ordered Sc0.5Al0.5N (Pmmn) by PET-OMat-S (machine-learned potential) → volume of the conventional unit cell 80.42 Å³, number of atoms in the cell 8, volume per atom 10.05 Å³
KAuI2Br (I4/mmm) by r²SCAN+rVV10 → volume of the conventional unit cell (20 atoms) 733.4 Å³
PbCuAsO4 (P-1) by r²SCAN+U → volume of the conventional unit cell 215.0 Å³, number of formula units Z 2
L12-ordered CoNi3 by r2SCAN meta-GGA → volume of the conventional unit cell 42.60 Å³, number of formula units Z 1
Ru3O8 (Cmmm) by MACE-MPA-0 (machine-learned potential) → volume of the conventional unit cell (22 atoms) 246.8 Å³
Ca3Mg2Ga (Cmmm) by r2SCAN meta-GGA → volume of the conventional unit cell 684.9 Å³, number of atoms in the cell 24
CuAlI4 (I-4) by HSE06 hybrid DFT → volume of the conventional unit cell (12 atoms) 483.7 Å³
MgCd5ZnTe7 (R3m) by r2SCAN meta-GGA → volume of the conventional unit cell (hexagonal axes) 1431 Å³, number of atoms in the cell 42